Calculated properties

Compound & Space group & System & Theory & Remark & Result \\
\hline
Br₄CsF₂TlV & I-4m2 & - & HSE06 & doubtful & hole effective mass mh* harmonically averaged over directions 1.369 m₀ \\
CaO₃Pd & Cmcm & - & r²SCAN & - & hole effective mass mh* harmonically averaged over directions 2.159 m₀; Voigt–Reuss–Hill shear modulus 82.51 GPa; Hill-averaged Young's modulus 211.6 GPa; VRH Poisson's ratio 0.282; polycrystalline longitudinal elastic wave velocity vl 6.889 km/s; polycrystalline transverse sound velocity 3.795 km/s \\
PtS₄Sn & P3m1 & (0001) plane strained biaxially by -3% & LDA & - & hole effective mass mh* harmonically averaged over directions 1.457 m₀ \\
Zn2OCl2 & Fddd & +1.5% uniaxial strain along [001], other dimensions held & r²SCAN & doubtful & hole effective mass mh* harmonically averaged over directions 1.208 m₀ \\
Au6As2O6SeS & R3 & - & r²SCAN & doubtful & hole effective mass mh* harmonically averaged over directions 0.934 m₀ \\
C₁₆H₂Br₂F₁₀N₄ & P-1 & at 6 GPa & LDA & - & hole effective mass mh* harmonically averaged over directions 1.938 m₀ \\
MgZnSi2As4 & Pc & - & PBEsol+U & - & hole effective mass mh* harmonically averaged over directions 0.236 m₀ \\
Al₇P₄Sb₃ & R3 & (11-20) plane strained biaxially by -2% & GGA-PBEsol & - & hole effective mass mh* harmonically averaged over directions 0.318 m₀; strain energy Es 8.418 meV atom⁻¹; avg. in-plane stress (+ = tension) -2.829 GPa \\
ordered Ga₀.₄Al₀.₆As₀.₂Sb₀.₈ & Cm & +2% [010] uniaxial strain, lateral dimensions fixed & GGA-PBEsol & - & hole effective mass mh* harmonically averaged over directions 0.090 m₀; strain energy Es 3.279 meV atom⁻¹; axial stress under uniaxial loading (tensile positive) 1.922 GPa \\
In3Ga4P6As & R3m & +3% biaxial strain in the (0001) plane & GGA-PBEsol & - & hole effective mass mh* harmonically averaged over directions 0.351 m₀; strain energy Es 18.31 meV atom⁻¹; avg. in-plane stress (+ = tension) 4.184 GPa \\
BInNP & R3m & - & mBJ & - & hole effective mass mh* harmonically averaged over directions 0.366 m₀ \\
ordered In₀.₄Al₀.₆P₀.₆As₀.₄ & Imm2 & - & GGA-PBEsol & - & hole effective mass mh* harmonically averaged over directions 0.224 m₀; Voigt–Reuss–Hill shear modulus 36.70 GPa; Hill-averaged Young's modulus 94.32 GPa; VRH Poisson's ratio 0.285; Vickers hardness (empirical model) 5.541 GPa \\
LaGaN2 & P3121 & -3.6% uniaxial strain along [0001], other dimensions held & GGA-PBEsol & doubtful & hole effective mass mh* harmonically averaged over directions 1.443 m₀ \\
ordered Ag₂CdSn₀.₅Ge₀.₅S₄ & Pm & at 3 GPa & GGA-PBEsol & - & hole effective mass mh* harmonically averaged over directions 0.261 m₀ \\
Pb2Mg2SnSe5 & R3m & - & GGA-PBEsol & doubtful: the gap is so narrow that the bands may be inverted & hole effective mass mh* harmonically averaged over directions 0.185 m₀ \\
Ag₂RaSiTe₄ & I222 & - & r²SCAN & doubtful: the gap is so narrow that the bands may be inverted & hole effective mass mh* harmonically averaged over directions 0.304 m₀ \\
CdKO₂Rb & I4mm & - & r²SCAN & - & hole effective mass mh* harmonically averaged over directions 2.116 m₀ \\
cubic Cl₃KMn & - & (111) plane strained biaxially by -2% & GGA-PBEsol & doubtful & hole effective mass mh* harmonically averaged over directions 0.956 m₀ \\
Br₂CSe₄ & Pna2₁ & +1.5% strain applied along the [010] axis & r2SCAN+D3(BJ) & doubtful: it relaxed to a cell whose proportions differ from the given one's by over 8% & hole effective mass mh* harmonically averaged over directions 2.737 m₀; strain energy Es 0.235 meV atom⁻¹; axial stress under uniaxial loading (tensile positive) 0.178 GPa \\
ordered Cd₀.₅Hg₀.₅Se₀.₅Te₀.₅ & P-6m2 & - & r²SCAN & - & hole effective mass mh* harmonically averaged over directions 0.234 m₀ \\
GaNbO₆Pb₂ & Fm-3m & - & MS2 & - & hole effective mass mh* harmonically averaged over directions 0.456 m₀ \\
NaScSe₂ & P3m1 & in the CuScSe₂ lattice & TASK & - & hole effective mass mh* harmonically averaged over directions 0.978 m₀ \\
Sr2Sc2O5 & P4/mmm & -3% uniaxial strain along [100], other dimensions held & SCAN+rVV10 & - & hole effective mass mh* harmonically averaged over directions 1.144 m₀; strain energy Es 8.153 meV atom⁻¹; axial stress under uniaxial loading (tensile positive) -5.913 GPa \\
Cd₄S₇Zn₃ & R3m & - & r²SCAN & - & hole effective mass mh* harmonically averaged over directions 0.485 m₀ \\
ordered La₂Se₁.₅S₁.₅ & Pm & superlattice with a 1 + 1 repeat & LDA & - & hole effective mass mh* harmonically averaged over directions 0.757 m₀ \\
Li2PbGeCl6 & R3 & - & LDA & - & hole effective mass mh* harmonically averaged over directions 2.847 m₀ \\
SiGe3Cl8 & Pm & - & LDA & - & hole effective mass mh* harmonically averaged over directions 0.548 m₀; Γ-point frequency of the computational cell's topmost phonon branch 596.4 1/cm; mixing enthalpy with respect to Pnma SiCl₂ and Pnma GeCl₂ 1.338 meV atom⁻¹ \\
BaO₈PbSrV₂ & R3m & - & GGA-PBEsol & doubtful & hole effective mass mh* harmonically averaged over directions 2.259 m₀ \\
AsB₄P₂Sb & Pm & applied [010]–[001] shear of +1.5% & AM05 & doubtful: the gap is so narrow that the bands may be inverted & hole effective mass mh* harmonically averaged over directions 0.340 m₀ \\
BeSTe₃Zn₃ & R3m & - & r2SCAN+D3(BJ)-ATM & - & hole effective mass mh* harmonically averaged over directions 0.341 m₀ \\
O₃Sn₂Zn & Pmmn & - & r2SCAN+D3(BJ) & - & hole effective mass mh* harmonically averaged over directions 0.567 m₀ \\
kyanite (Al₂O₅Si) & - & +3% [010] uniaxial strain, lateral dimensions fixed & GGA-PBEsol & - & hole effective mass mh* harmonically averaged over directions 2.883 m₀; axial stress under uniaxial loading (tensile positive) 9.885 GPa \\